Calculated properties

- rhombohedral FeMnO6SrY (space group No. 146): HSE06 fit to orders, Monte Carlo Curie temperature by the fit to orders in HSE06 114 K
- trigonal BaF6Ni2 (space group No. 162): HSE06 fit to orders, Monte Carlo Curie temperature by the fit to orders in HSE06 1 K